According to PET-OMAD-S (machine-learned potential), GaAl2Zr in P4/mmm has a C44 of 63.58 GPa, a Poisson's ratio (Voigt–Reuss–Hill average) of 0.258, a longitudinal acoustic velocity (polycrystalline average) of 5.575 km s⁻¹, a shear sound speed (polycrystalline) of 3.183 km s⁻¹ and a θD from elastic constants of 412.0 K. According to PET-OMat-S (machine-learned potential), Ga7NAs6 in R3m has a C44 of 31.47 GPa, a Poisson's ratio (Voigt–Reuss–Hill average) of 0.299, an empirical-model Hv of 4.378 GPa, a longitudinal acoustic velocity (polycrystalline average) of 4.447 km s⁻¹, a shear sound speed (polycrystalline) of 2.381 km s⁻¹ and a θD from elastic constants of 282.2 K. At the DFT-LDA level, Sn2GeSi in P-4m2 shows a C44 of 43.11 GPa, a Poisson's ratio (Voigt–Reuss–Hill average) of 0.257, an empirical-model Hv of 5.167 GPa, a longitudinal acoustic velocity (polycrystalline average) of 4.520 km s⁻¹, a shear sound speed (polycrystalline) of 2.587 km s⁻¹ and a θD from elastic constants of 283.6 K. At the PET-MAD-S 1.6 (machine-learned potential) level, SnHgCu2Se4 in I-4 shows a C44 of 29.14 GPa, a Poisson's ratio (Voigt–Reuss–Hill average) of 0.347, a longitudinal acoustic velocity (polycrystalline average) of 3.603 km s⁻¹, a shear sound speed (polycrystalline) of 1.744 km s⁻¹ and a θD from elastic constants of 200.2 K. At the Stillinger-Weber (force field) level, Zn3Se2Te in P3m1 shows a C44 of 25.51 GPa, a Poisson's ratio (Voigt–Reuss–Hill average) of 0.316, a longitudinal acoustic velocity (polycrystalline average) of 4.729 km s⁻¹, a shear sound speed (polycrystalline) of 2.451 km s⁻¹ and a θD from elastic constants of 280.3 K. At the PET-OMat-S (machine-learned potential) level, BiTi2ScO6 in I4mm shows a C44 of 17.46 GPa, a Poisson's ratio (Voigt–Reuss–Hill average) of 0.359, a longitudinal acoustic velocity (polycrystalline average) of 5.196 km s⁻¹, a shear sound speed (polycrystalline) of 2.436 km s⁻¹ and a θD from elastic constants of 332.8 K. At the MACE-MPA-0 (machine-learned potential) level, Zn3FeZr2 in R-3m shows a C44 of 63.99 GPa, a highest Γ-point phonon frequency of the simulation cell of 265.1 cm^-1, a Poisson's ratio (Voigt–Reuss–Hill average) of 0.301, a longitudinal acoustic velocity (polycrystalline average) of 4.828 km s⁻¹, a shear sound speed (polycrystalline) of 2.576 km s⁻¹ and a θD from elastic constants of 339.4 K. According to PET-OMat-S (machine-learned potential), GePb4C4Sn in I-4 has a C44 of 60.95 GPa, a Poisson's ratio (Voigt–Reuss–Hill average) of 0.231, a longitudinal acoustic velocity (polycrystalline average) of 4.006 km s⁻¹, a shear sound speed (polycrystalline) of 2.369 km s⁻¹ and a θD from elastic constants of 284.2 K.